We ran SevenNet-0 (machine-learned potential) on GaLuO3 (Cmcm) and found that its volume of the conventional unit cell is 213.0 Å³, its number of formula units Z is 4 and its volume per atom is 10.65 Å³.
When AuInTe2 (P1) is calculated with r2SCAN+D3(BJ), the volume of the conventional unit cell is 245.3 Å³, the number of atoms in the cell is 8 and the volume per atom is 30.66 Å³.
We ran r2SCAN+rVV10 on ZnAu2SiSe4 (I-4) and found that its volume of the conventional unit cell is 374.1 Å³, its number of formula units Z is 2 and its volume per atom is 23.38 Å³.
When MoSeF7 (P-1) is calculated with r2SCAN+U+rVV10, the volume of the conventional unit cell (Z = 2) is 274.7 Å³ and the volume per atom is 15.26 Å³.